When the (100) surface of NaFeP [P4/nmm] (11.3 Å film) is calculated with PBEsol+DMFT, the largest lasting moment of a d shell in the paramagnet is 2.037 μB and the largest instantaneous moment of a d shell is 2.395 μB.
We ran r2SCAN+rVV10 on Ba2NpS4 [Pbam] and found that its other spins edge below the valence band top is 0.75 eV and its other spins edge above the conduction band bottom is 0.93 eV.